Computed values

1. Ga$_{2}$YZn$_{10}$ (Fmmm): r2SCAN meta-GGA imaginary part of the dielectric constant due to interband transitions at 3 eV 18, imaginary part of the dielectric constant due to interband transitions at 5 eV 4.1
2. CCoIn$_{2}$La$_{6}$ (R-3): r2SCAN meta-GGA imaginary part of the dielectric constant due to interband transitions at 0.5 eV 43, imaginary part of the dielectric constant due to interband transitions at 0.75 eV 45, imaginary part of the dielectric constant due to interband transitions at 1 eV 35, imaginary part of the dielectric constant due to interband transitions at 1.25 eV 26, imaginary part of the dielectric constant due to interband transitions at 1.5 eV 20, imaginary part of the dielectric constant due to interband transitions at 2 eV 20
3. Au$_{6}$Ba$_{2}$BiSi (R-3m): r2SCAN meta-GGA imaginary part of the dielectric constant due to interband transitions at 0.5 eV 46, imaginary part of the dielectric constant due to interband transitions at 0.75 eV 34, imaginary part of the dielectric constant due to interband transitions at 1 eV 27, imaginary part of the dielectric constant due to interband transitions at 1.25 eV 32, imaginary part of the dielectric constant due to interband transitions at 1.5 eV 26, imaginary part of the dielectric constant due to interband transitions at 2 eV 18
4. MgSnSb (Cm): r²SCAN+rVV10 imaginary part of the dielectric constant due to interband transitions at 3 eV 20, imaginary part of the dielectric constant due to interband transitions at 5 eV 7.3
5. BaIn$_{2}$Zn$_{2}$ (P4/nmm): r2SCAN meta-GGA imaginary part of the dielectric constant due to interband transitions at 3 eV 13, imaginary part of the dielectric constant due to interband transitions at 5 eV 4.4
6. Ag$_{2}$Au$_{5}$Sb (Cmmm): r2SCAN meta-GGA imaginary part of the dielectric constant due to interband transitions at 3 eV 9.0, imaginary part of the dielectric constant due to interband transitions at 5 eV 5.1
7. P$_{3}$Rh$_{3}$Sr (C2/m): r2SCAN meta-GGA imaginary part of the dielectric constant due to interband transitions at 3 eV 11, imaginary part of the dielectric constant due to interband transitions at 5 eV 5.8
8. CoGa$_{5}$Ti (P4/mmm): r2SCAN meta-GGA imaginary part of the dielectric constant due to interband transitions at 0.5 eV 26, imaginary part of the dielectric constant due to interband transitions at 0.75 eV 27, imaginary part of the dielectric constant due to interband transitions at 1 eV 17, imaginary part of the dielectric constant due to interband transitions at 1.25 eV 22, imaginary part of the dielectric constant due to interband transitions at 1.5 eV 19, imaginary part of the dielectric constant due to interband transitions at 2 eV 20
9. CoPt2 (I4/mmm): r2SCAN meta-GGA imaginary part of the dielectric constant due to interband transitions at 0.5 eV 74, imaginary part of the dielectric constant due to interband transitions at 0.75 eV 68, imaginary part of the dielectric constant due to interband transitions at 1 eV 49, imaginary part of the dielectric constant due to interband transitions at 1.25 eV 47, imaginary part of the dielectric constant due to interband transitions at 1.5 eV 36, imaginary part of the dielectric constant due to interband transitions at 2 eV 23
10. SrIrO3 (C2/c): r2SCAN meta-GGA imaginary part of the dielectric constant due to interband transitions at 0.5 eV 22, imaginary part of the dielectric constant due to interband transitions at 0.75 eV 5.4, imaginary part of the dielectric constant due to interband transitions at 1 eV 1.9, imaginary part of the dielectric constant due to interband transitions at 1.25 eV 1.1, imaginary part of the dielectric constant due to interband transitions at 1.5 eV 3.3, imaginary part of the dielectric constant due to interband transitions at 2 eV 8.7
11. RuRh2Pt2 (Immm): r2SCAN meta-GGA imaginary part of the dielectric constant due to interband transitions at 3 eV 14, imaginary part of the dielectric constant due to interband transitions at 5 eV 4.2
12. CoMn (Pm-3m): r2SCAN meta-GGA imaginary part of the dielectric constant due to interband transitions at 3 eV 27, imaginary part of the dielectric constant due to interband transitions at 5 eV 5.9
13. LiSbYb (Pnma): r2SCAN meta-GGA imaginary part of the dielectric constant due to interband transitions at 3 eV 15, imaginary part of the dielectric constant due to interband transitions at 5 eV 8.9
14. CaPd6Bi (P4/mmm): r2SCAN meta-GGA imaginary part of the dielectric constant due to interband transitions at 3 eV 10, imaginary part of the dielectric constant due to interband transitions at 5 eV 6.3
15. La$_{4}$PPd$_{12}$ (I4mm): r2SCAN meta-GGA imaginary part of the dielectric constant due to interband transitions at 3 eV 16, imaginary part of the dielectric constant due to interband transitions at 5 eV 10
16. GaRu$_{4}$Y$_{5}$ (P4/mmm): r2SCAN meta-GGA imaginary part of the dielectric constant due to interband transitions at 0.5 eV 37, imaginary part of the dielectric constant due to interband transitions at 0.75 eV 11, imaginary part of the dielectric constant due to interband transitions at 1 eV 14, imaginary part of the dielectric constant due to interband transitions at 1.25 eV 15, imaginary part of the dielectric constant due to interband transitions at 1.5 eV 14, imaginary part of the dielectric constant due to interband transitions at 2 eV 12